DFT results

Calculations on Ti2CrRu (Fm-3m) with rSCAN yield a mean density of states in a window of roughly ±0.2 eV centred on E_F of 0.792 states/eV per atom, a Fermi-surface average of v_F of 3.553 10⁵ m/s, a spin polarization ratio near the Fermi energy of -76.18 % and a largest local magnetic moment (spin contribution) of 2.563 μ_B.
Calculations on the Fe-Pt-Zn compound Fe₂Pt₉Zn (P4/mmm) with r2SCAN meta-GGA yield a maximum local spin magnetic moment μ_spin within a sphere of 3.59 μ_B.
Calculations on the Ba-Pb-Sn compound BaPbSn (P2/m) with r2SCAN+rVV10 yield a modulus of rigidity of 20 GPa and a modulus of elasticity in tension of 51 GPa.
With DFT (PBEsol), we obtain for BaCa₈As₆ (barium calcium arsenide) (R3̄) a computed band gap of 1.29 eV.
Calculations on Ag2RuO2F4 (C2/m) with r2SCAN+rVV10 yield a density-of-states mass of conduction electrons of 4.4 mₑ, an effective DOS N_c (T = 300 K) of 2.3e+20 cm^-3, a gap to the next-higher conduction band of 0.12 eV, a hole effective mass of 2.6 mₑ, a hole DOS effective mass of 8.1 mₑ and a valence-band effective DOS at 300 K of 5.8e+20 cm^-3.
With DFT (PBEsol), we obtain for the (101̄2) face of ThRuZnH₂ (thorium ruthenium zinc hydride) (P6₃/mmc) an E_surf of 1.15 J/m².
Calculations on W₂AgTe₄ (tungsten silver telluride) (P3m1) with vdW-DF3-opt2 yield a formation energy of 0.15 eV/atom.
Calculations on TaCu2Zn3 (P4/mmm) with r2SCAN meta-GGA yield a real permittivity ε′ at 633 nm of -3.2 and an imaginary part of the dielectric function at 633 nm of 14.